First-principles data

r²SCAN run on HfZr₈Co₂ (space group P1̄) finished: energy above hull = 110 meV/atom, cohesive energy = 5.60 eV/atom, states at Fermi level = 0.93 per eV per atom, unenhanced Sommerfeld coefficient = 24.0 mJ/(mol K²), density = 7.43 g/cm³, formation energy with spin-orbit coupling = -0.026 eV/atom
r²SCAN run on Sr₃Ni₂Zn₂P₄ (space group P3̄m1) finished: energy above hull = 52 meV/atom, cohesive energy = 3.72 eV/atom, states at Fermi level = 0.39 per eV per atom, unenhanced Sommerfeld coefficient = 10.1 mJ/(mol K²), density = 4.78 g/cm³
r2SCAN+rVV10 run on La6Au2PN (space group P21/c) finished: energy above hull = 56 meV/atom, cohesive energy = 5.15 eV/atom, states at Fermi level = 0.69 per eV per atom, unenhanced Sommerfeld coefficient = 16.3 mJ/(mol K²), density = 7.54 g/cm³, formation energy with spin-orbit coupling = -1.028 eV/atom
r²SCAN run on SrCdAsH (space group P63mc) finished: vibrational entropy (50 K) = 18.0 J/(mol K), vibrational entropy (100 K) = 50.4 J/(mol K), vibrational entropy (200 K) = 96.4 J/(mol K), vibrational entropy (298 K) = 127.2 J/(mol K), vibrational entropy (600 K) = 188.0 J/(mol K), vibrational entropy (1000 K) = 236.4 J/(mol K)
r²SCAN run on NiCu5 (space group Amm2) finished: energy above hull = 29 meV/atom, cohesive energy = 3.99 eV/atom, states at Fermi level = 0.43 per eV per atom, unenhanced Sommerfeld coefficient = 6.12 mJ/(mol K²), density = 9.26 g/cm³
r²SCAN run on CaZn₂(O₂)(PO₄)₂ (space group C2/c) finished: vibrational entropy (50 K) = 38 J/(mol K), vibrational entropy (100 K) = 108 J/(mol K), vibrational entropy (200 K) = 230 J/(mol K), vibrational entropy (298 K) = 326 J/(mol K), vibrational entropy (600 K) = 532 J/(mol K), vibrational entropy (1000 K) = 708 J/(mol K)
r2SCAN+rVV10 run on Nb₂PtSe₄S₂ (space group C2/m) finished: energy above hull = 36 meV/atom, cohesive energy = 4.93 eV/atom, states at Fermi level = 0.16 per eV per atom, unenhanced Sommerfeld coefficient = 3.33 mJ/(mol K²), density = 6.56 g/cm³, formation energy with spin-orbit coupling = -0.857 eV/atom
r2SCAN+DMFT at 600 K with a fixed double counting run on hexagonal Mn5Si3 (space group P63/mcm) finished: magnetic ions' share of the states at the poorer edge of the gap by DMFT, taken as 0 if there is no gap or a wide band sets it = 0.00 %, electronic heat capacity coefficient by DMFT = 74.4 mJ/(mol K²)